DFT results

- Y₆PtI₁₀ [P1̄]: r²SCAN+rVV10 enthalpy of formation -1.52 eV/atom
- CaAg2RuF8 [P2/m]: r2SCAN enthalpy of formation -2.25 eV/atom